Simulation summary

## Sr2RhF7 (strontium rhodium fluoride) in No. 14
DFT-r2SCAN results
single-crystal elastic constant C46: 1.9 GPa